Calculated properties

## GaNi6Ta (P-6m2, #187)
SCAN+rVV10 results
cell volume (8 atoms): 90.52 Å³

## N4OSr3 (I4/mmm, #139)
r2SCAN+rVV10 results
volume of the conventional unit cell: 253.3 Å³
number of formula units Z: 2

## antimony(V) oxide (C2/c, #15)
BEEF-vdW results
volume of the conventional unit cell: 342.2 Å³
number of formula units Z: 4

## AsBa2O4S2Sc (I4/mmm, #139)
vdW-DF2 results
volume of the unit cell: 366.2 Å³
number of formula units Z: 2